Computed values

PET-OMat-S+D3(BJ) (machine-learned potential) run on Al2 As5 In4 N1 [P3m1] finished: unit cell volume (12 atoms) = 290.8 Å³
r²SCAN+U+rVV10 run on CsCrVCl6 [P3m1] finished: cell volume V (Z = 1) = 260.2 Å³
PET-OMAD-S (machine-learned potential) run on As2 Ca1 Zn2 [P-3m1] finished: conventional cell volume (5 atoms) = 101.8 Å³
rVV10 run on WS3 (tungsten trisulphide) [Pm-3m] finished: cell volume V = 104.6 Å³, number of atoms in the cell = 4
r²SCAN+rVV10 run on SnGeTe2 [R-3m] finished: unit-cell volume (hexagonal axes) = 347.0 Å³, number of formula units Z = 3
HSE06+D3 run on Co1 F7 Sn1 [P21/c] finished: unit-cell volume (Z = 4) = 487.8 Å³, volume per atom = 13.55 Å³
PBE run on Nb1 Si6 W2 [C2/m] finished: cell volume V = 252.4 Å³, number of formula units Z = 2, volume per atom = 14.02 Å³
r²SCAN+rVV10 run on Po2 Ru1 [P31m] finished: unit-cell volume = 238.6 Å³, number of atoms in the cell = 9
PBEsol run on Au4 In1 Pd1 [P-1] finished: unit-cell volume = 102.4 Å³, number of atoms in the cell = 6
optB86b-vdW run on Cu1 Rh2 Zr1 [Fm-3m] finished: unit cell volume = 240.9 Å³, number of formula units Z = 4
HISS run on Ta3Mn3Ir3Al2Tl [Imm2] finished: unit cell volume = 348.4 Å³, number of atoms in the cell = 24, volume per atom = 14.52 Å³
PBEsol run on Ag3 I6 Rb1 [Cmmm] finished: volume of the conventional unit cell (Z = 2) = 717.4 Å³, volume per atom = 35.87 Å³